Simulation summary

crystal & symmetry & system & theory & remark & result \\
\hline
Cs$_{4}$BiH & C2/c & - & r2SCAN+rVV10 & - & ΔE$_{hull}$ 50 meV atom⁻¹; cohesive energy (E$_{coh}$) 1.74 eV atom⁻¹; density 4.56 g/cc; heat of formation with spin-orbit effects included -0.407 eV atom⁻¹ \\
Y3Ge7 & Cmmm & +1.2% biaxial strain in the (001) plane & DFT (PBEsol) & - & mean density of states in a window of roughly ±0.2 eV centred on E$_{F}$ 0.374 states/eV per atom; energy difference ΔE with respect to the unstrained lattice 2.405 meV atom⁻¹; average in-plane stress (tensile positive) 1.636 GPa \\
tetradymite-type Bi2Te2Se & R-3m & +5.4% shear strain between [11-20] and [1-100] & GFN1-xTB (tight binding) & - & energy difference ΔE with respect to the unstrained lattice 6.794 meV atom⁻¹; shear stress τ 1.402 GPa \\
CaMg$_{2}$Ni & Cmcm & - & r2SCAN meta-GGA & - & elastic shear modulus 20.5 GPa; modulus of elasticity in tension 53.3 GPa; transverse contraction ratio 0.30; density 2.80 g/cc; B 43.3 GPa; universal anisotropic index 0.80 \\
ZnMoN$_{2}$ & P6$_{3}$/mmc & -0.5% biaxial strain in the (0001) plane & r2SCAN meta-GGA & - & theoretical bandgap energy 0.46 eV \\
Cs$_{2}$RhO$_{3}$ & Immm & - & r2SCAN meta-GGA & - & average volume per atom 21.6 Å^3/atom \\
Au$_{8}$Sn & Immm & - & r2SCAN meta-GGA & - & elastic modulus c$_{11}$ 149 GPa; elastic modulus c$_{12}$ 132 GPa; elastic modulus c$_{13}$ 132 GPa; elastic modulus c$_{22}$ 159 GPa; elastic modulus c$_{23}$ 124 GPa; elastic modulus c$_{33}$ 150 GPa \\
ScSI & Pmmn & - & rVV10 & it relaxed far from the starting structure & unit-cell edge length a 3.935 Å; lattice constant b 5.105 Å; unit-cell parameter c 8.868 Å \\
V$_{3}$Si in contact with InP(001) & - & - & r2SCAN meta-GGA & - & interfacial energy 0.724 J m⁻² \\
Cs$_{2}$OsBr$_{2}$Cl$_{4}$ & I4/mmm & - & HSE06 hybrid DFT & - & theoretical E$_{g}$ (direct) 1.59 eV \\
tetragonal CuInS$_{2}$(110) with an orthorhombic perovskite NdScO$_{3}$(100) overlayer & - & - & r2SCAN+rVV10 & - & work per unit area to separate the interface into two free surfaces 1.10 J m⁻²; shortest film–substrate distance 2.16 Å; interface dipole Δ -0.740 eV \\
SrPdAuAl$_{2}$ & P4/nmm & - & r2SCAN meta-GGA & - & CIE 1976 lightness 84; CIE a* -2; b* 2; C*$_{ab}$ 3 \\
Y5Ge2O12 & C2/m & - & r2SCAN meta-GGA & without LO-TO splitting & ω$_{max}$(Γ) 681 1/cm \\
TaCoIrAl & F$\bar{4}$3m & - & r2SCAN meta-GGA & - & energy separation between the spin-up and spin-down valence band maxima 0.72 eV; opposite-spin conduction band edge above the CBM 0.12 eV \\
Ba$_{2}$Sr$_{2}$Y$_{2}$Cu$_{6}$O$_{13}$ & Fmm2 & - & r2SCAN meta-GGA & - & logarithmic derivative of the magnetic moment with respect to volume 1.80; B 108 GPa \\
CoNi2 & C2/m & - & PET-OMat-S (machine-learned potential) & - & bulk modulus K 186 GPa \\